When the thallium erbium selenide TlErSe2 (space group R-3m, #166) is calculated with PBEsol, with the gap widened to HSE06's (remark: 4f levels left out), the electronic permittivity with the gap widened to HSE06's is 7.6 and the static permittivity with the gap widened to HSE06's is 25.4.
We ran PBEsol, with the gap widened to HSE06's on Sr2SnSe2S2 (space group Ama2) and found that its electronic permittivity with the gap widened to HSE06's is 5.2 and its static permittivity with the gap widened to HSE06's is 12.1.
We ran PBEsol, with the gap widened to HSE06's on Ba4As2Te (space group I-42d) (carriers: electrons) and found that its electronic permittivity with the gap widened to HSE06's is 8.1 and its static permittivity with the gap widened to HSE06's is 24.2.